First-principles data

1. C16Co2F24Se8 in P-1: rVV10 conventional cell volume (50 atoms) 742.2 Å³
2. Fe7Ta4Ge6 in Im-3m, #229: r2SCAN unit cell volume (34 atoms) 469.2 Å³
3. Al2CoFe4 in R-3m, #166: vdW-DF2 conventional cell volume (hexagonal axes, Z = 3) 259.0 Å³
4. ZnNiRhHf in I-4m2, #119: LDA unit cell volume (8 atoms) 110.5 Å³
5. BiSbSeTe2 in P2/m, #10: PET-OMAD-S+D3(BJ) (machine-learned potential) unit cell volume 289.2 Å³, number of formula units Z 2
6. Ag2LiGe in Fm-3m, #225: LDA unit-cell volume (16 atoms) 240.5 Å³
7. SnNbS2Se2 in P3m1: PBE+D3(BJ) unit cell volume (Z = 1) 127.2 Å³
8. ZrS in Cmcm, #63: HSE06 volume of the unit cell 138.9 Å³, number of formula units Z 4